Simulation summary

r²SCAN predicts that SrSi2 (Cmmm) has a unit cell volume of 138.4 Å³ and a number of atoms in the cell of 6.
PBEsol predicts that W3Si4 (I4/mmm) has a unit cell volume (14 atoms) of 191.4 Å³.